Simulation summary

With HSE06, we obtain for A15 V3Sn a cell volume V (8 atoms) of 118.4 Å³ and a volume per atom of 14.80 Å³.